DFT results

SiGe (space group Cm); GFN1-xTB (tight binding); unit cell volume 554.5 Å³; number of atoms in the cell 24
KVO3 (potassium vanadium trioxide) (space group C2/c, No. 15); PBEsol; unit cell volume 678.0 Å³; number of formula units Z 8
Rb2AgMnS4 (space group Fddd); r²SCAN+rVV10; cell volume V (64 atoms) 1718 Å³
AgSc2CSn (space group P4/mmm, No. 123); r²SCAN-L; unit cell volume (5 atoms) 90.53 Å³
ZrO2 (zirconium oxide) (space group C2/m, No. 12); MACE-MPA-0 (machine-learned potential); unit cell volume (24 atoms) 369.8 Å³; volume per atom 15.41 Å³
TaAl (space group P6_3/mmc, No. 194); LDA; unit cell volume (4 atoms) 65.86 Å³
NaLiBe2N2 (space group P2/c, No. 13); r²SCAN+rVV10; volume of the unit cell 152.8 Å³; number of formula units Z 2
r-BN (space group R3m); r²SCAN+rVV10; unit cell volume (hexagonal axes) 52.48 Å³; number of atoms in the cell 6
Zn2SbNi3O8 (space group R-3m, No. 166); HSE06 (remark: not the ground state); unit cell volume (hexagonal axes) 450.7 Å³; number of atoms in the cell 42
LuNbS4 (space group I-4m2, No. 119); PBE; cell volume (Z = 2) 291.5 Å³
KH2Cl3 (space group Imm2, No. 44); r²SCAN+rVV10; unit cell volume (Z = 2) 265.9 Å³
Li8Ga (space group I4/mmm); LDA; cell volume V (18 atoms) 306.0 Å³; volume per atom 17.00 Å³
Cd2Zn3Se5 (space group R3m, No. 160); PBEsol; cell volume V (hexagonal axes) 736.9 Å³; number of formula units Z 3
TaP (tantalum monophosphide) (space group P-6m2, No. 187); BLYP; conventional cell volume 33.37 Å³; number of atoms in the cell 2; volume per atom 16.68 Å³
LiGaO2 (lithium gallium oxide) (space group P6_3/mmc, No. 194); MACE-MPA-0 (machine-learned potential); cell volume V 90.17 Å³; number of atoms in the cell 8; volume per atom 11.27 Å³
Cu2PbZrTe4 (space group Pm); PBEsol; volume of the conventional unit cell 211.5 Å³; number of atoms in the cell 8; volume per atom 26.44 Å³